DFT results

| Crystal | Symmetry | Functional | Result |
|---|---|---|---|
| Y2Pd2Pt4P | I4/mmm | DFT-r2SCAN | distance to the convex hull 69 meV per atom; crystal binding energy relative to isolated atoms 5.71 eV per atom; N(EF) 0.43 per eV per atom; γ_band 9.18 mJ/(mol K²); ρ 12.58 g cm⁻³; formation energy with SOC -0.951 eV per atom |
| Ni4Y3Zn7 | C2/m | DFT-r2SCAN | distance to the convex hull 36 meV per atom; crystal binding energy relative to isolated atoms 3.33 eV per atom; N(EF) 0.50 per eV per atom; γ_band 16.7 mJ/(mol K²); ρ 7.07 g cm⁻³ |
| Cu14MnZn | Amm2 | DFT-r2SCAN | distance to the convex hull 30 meV per atom; crystal binding energy relative to isolated atoms 3.70 eV per atom; N(EF) 0.32 per eV per atom; γ_band 12.0 mJ/(mol K²); ρ 8.89 g cm⁻³ |
| AsCa2Pd2 | Immm | DFT-r2SCAN | distance to the convex hull 80 meV per atom; crystal binding energy relative to isolated atoms 3.95 eV per atom; N(EF) 0.22 per eV per atom; γ_band 2.60 mJ/(mol K²); ρ 5.86 g cm⁻³ |
| AlCu3 | Pmmm | DFT-r2SCAN | distance to the convex hull 52 meV per atom; crystal binding energy relative to isolated atoms 3.97 eV per atom; N(EF) 0.27 per eV per atom; γ_band 2.56 mJ/(mol K²); ρ 7.44 g cm⁻³ |
| Rh2Sn | Pnma | DFT-r2SCAN | distance to the convex hull 0.0 meV per atom; crystal binding energy relative to isolated atoms 5.09 eV per atom; N(EF) 0.55 per eV per atom; γ_band 3.90 mJ/(mol K²); ρ 11.42 g cm⁻³; formation energy with SOC -0.369 eV per atom |
| AuO2Pd | P2/m | PBEsol+DMFT | coefficient of the T-linear term in the electronic heat capacity 2.848 mJ/(mol K²) |
| Au4Ba2GeSb3 | P-4m2 | r2SCAN+rVV10 | distance to the convex hull 15 meV per atom; crystal binding energy relative to isolated atoms 3.85 eV per atom; N(EF) 0.31 per eV per atom; γ_band 7.3 mJ/(mol K²); ρ 9.83 g cm⁻³; formation energy with SOC -0.643 eV per atom |